compound; space group; functional; remark; result
CoFe(OH)4; C2/m; r2SCAN+rVV10; -; "cell volume V 158.8 Å³; number of formula units Z 2"
Ga2SiO5; Pnma; DFT-PBE; -; unit cell volume (Z = 4) 375.1 Å³
Ga2O3; Pnma; DFT-r2SCAN; doubtful: a label or description may not fit the structure that was computed; "cell volume V 233.5 Å³; number of formula units Z 4"
K2Li2SeTe; P4mm; DFT-HSE06; -; "cell volume V 163.1 Å³; number of formula units Z 1; volume per atom 27.19 Å³"
MgMnSn; P4/nmm; DFT-r2SCAN; -; "cell volume V 126.1 Å³; number of formula units Z 2"
TiTaCN; P4/mmm; DFT (LDA); -; conventional cell volume (Z = 1) 39.98 Å³
M-type LuTaO4; -; CHGNet 0.3.0 (machine-learned potential); -; "volume of the conventional unit cell 287.7 Å³; number of atoms in the cell 24"
MgZn3S2Se2; Pmm2; DFT-r2SCAN; -; "unit cell volume 175.2 Å³; number of atoms in the cell 8"
Ag2Ga2SSe3; P1; DFT-PBEsol; -; "unit cell volume 186.2 Å³; number of formula units Z 1; volume per atom 23.28 Å³"
FeAlO3; Pnma; r2SCAN+U; -; "conventional cell volume (20 atoms) 177.6 Å³; volume per atom 8.880 Å³"
Ge3SSeTe; P3m1; DFT-r2SCAN; -; "conventional cell volume 144.5 Å³; number of formula units Z 1"
CsKAuP; P2_1/m; optB88-vdW; -; "cell volume V 251.3 Å³; number of atoms in the cell 8"
Ga3AlNSb3; Pmm2; DFT-r2SCAN; -; "volume of the conventional unit cell (8 atoms) 185.5 Å³; volume per atom 23.19 Å³"
Cs2LiAuF6; I4/mmm; DFT-r2SCAN; -; "conventional cell volume 349.7 Å³; number of formula units Z 2"
CoCu3; Fm-3m; DFT-r2SCAN; -; unit-cell volume (Z = 4) 186.4 Å³
Ag2Mn3O8; C2/m; r2SCAN+U; -; "unit cell volume 292.8 Å³; number of atoms in the cell 26"